r²SCAN + spin-orbit coupling predicts that Ba2TeSe in Pmmn has a Seebeck tensor component Saa at 900 K without doping of -546 μV K⁻¹, an undoped b-axis Seebeck coefficient at 900 K of -249 μV K⁻¹ and an intrinsic Seebeck coefficient along the c axis at 900 K of -695 μV K⁻¹.
r²SCAN + spin-orbit coupling gives ZnSb2 in P21/c, #14 (remark: The undoped crystal's own electrons and holes change the coefficient by 10 μV/K or more up to 10¹⁸ per cm³ at 600 K and up to 10¹⁹ at 900 K, and the second set's often at heavier doping and lower temperature too. Those values hang on the gap, and on giving electrons and holes the same relaxation time. r2SCAN usually makes a gap too narrow. HSE06 gives these bands a gap of 0.80 eV) a S (undoped, third-best conducting axis, 300 K) of -883 μV K⁻¹, a S (undoped, third-best conducting axis, 600 K) of -431 μV K⁻¹ and a S (undoped, third-best conducting axis, 900 K) of -254 μV K⁻¹.
HSE06 + spin-orbit coupling gives Cu2ZnSnS4 in P-42c, #112 a Seebeck tensor component Saa at 900 K without doping of -389 μV K⁻¹ and an intrinsic Seebeck coefficient along the c axis at 900 K of -373 μV K⁻¹.
r²SCAN + spin-orbit coupling predicts that SrIr2Ge2 in I4/mmm, #139 (remark: The undoped crystal's own electrons and holes change the coefficient by 10 μV/K or more up to 10²¹ per cm³ at 300 K, up to 10²¹ at 600 K and up to 10²¹ at 900 K, and the second set's often at heavier doping and lower temperature too. Those values, of which some even have their sign reversed, hang on the overlap, and on giving electrons and holes the same relaxation time. HSE06 gives these bands no gap) has an undoped Seebeck coefficient at 300 K of 0 μV K⁻¹, an undoped Seebeck coefficient at 600 K of -1 μV K⁻¹ and an undoped Seebeck coefficient at 900 K of -2 μV K⁻¹.
r²SCAN + spin-orbit coupling predicts that MgHfN2 in R-3m, #166 has an undoped Seebeck coefficient at 900 K of -447 μV K⁻¹.
HSE06 + spin-orbit coupling gives Nb2Ru3Sn2 in R3m an undoped Seebeck coefficient at 600 K of -253 μV K⁻¹ and an undoped Seebeck coefficient at 900 K of -155 μV K⁻¹.
r²SCAN + spin-orbit coupling predicts that TaO2 in Pbca, #61 (remark: The undoped crystal's own electrons and holes change the coefficient by 10 μV/K or more up to 10²¹ per cm³ at 300 K, up to 10²¹ at 600 K and up to 10²¹ at 900 K, and the second set's often at heavier doping and lower temperature too. Those values, of which some even have their sign reversed, hang on the overlap, and on giving electrons and holes the same relaxation time. r2SCAN can close a real gap) has an undoped Seebeck coefficient at 300 K of -30 μV K⁻¹, an undoped Seebeck coefficient at 600 K of -39 μV K⁻¹ and an undoped Seebeck coefficient at 900 K of -49 μV K⁻¹.
HSE06 + spin-orbit coupling predicts that ZnAs in Pbca, #61 has a Seebeck tensor component Saa at 600 K without doping of -304 μV K⁻¹, a Seebeck tensor component Saa at 900 K without doping of -218 μV K⁻¹, an undoped b-axis Seebeck coefficient at 600 K of -452 μV K⁻¹, an undoped b-axis Seebeck coefficient at 900 K of -316 μV K⁻¹, an intrinsic Seebeck coefficient along the c axis at 600 K of 55 μV K⁻¹ and an intrinsic Seebeck coefficient along the c axis at 900 K of 47 μV K⁻¹.